{"compound": "thallium cadmium trifluoride (TlCdF3)", "space_group": "R3c", "method": "r²SCAN", "energy above hull (E_hull) [meV atom⁻¹]": 0.0, "E_coh [eV atom⁻¹]": 3.42, "crystallographic density Dx [g/cc]": 7.33, "energy of formation including the spin-orbit interaction [eV atom⁻¹]": -2.217, "experiment": "TlCdF3 (perovskite (cubic), Pm-3m): density 7.309 g/cm³ (298 K, X-ray)"}
{"compound": "Y2CoAlO6", "space_group": "P2_1/c", "method": "r2SCAN+U shifted to the HSE06 gap", "photon energy at which the direct absorption coefficient reaches 1 μm⁻¹ [eV]": 4.40, "computed onset–gap separation (E_onset − E_gap) [eV]": 0.17, "photon energy at which the direct absorption coefficient reaches 10 μm⁻¹ [eV]": 4.69, "direct-transition absorption coefficient α(589 nm) [per μm]": 0.00, "theoretical maximum power conversion efficiency of a 0.5 μm thick solar cell from direct absorption [%]": 0.0}
{"compound": "Mg3P2", "space_group": "P-3m1", "method": "r²SCAN", "elastic shear modulus [GPa]": 30.3, "Young's modulus E [GPa]": 78.8, "Poisson ratio (ν)": 0.30, "crystallographic density Dx [g/cc]": 2.30, "bulk modulus B [GPa]": 65.1, "elastic anisotropy (universal index)": 2.3, "experiment": "Mg3P2 (Ia-3): density 2.055 g/cm³"}
{"compound": "hafnium(IV) selenide (HfSe2)", "space_group": "R-3m", "method": "HSE06 with spin–orbit coupling", "Seebeck coefficient S (undoped, DOS scattering, 600 K) [uV/K]": 459, "Seebeck coefficient S (undoped, DOS scattering, 900 K) [uV/K]": 260}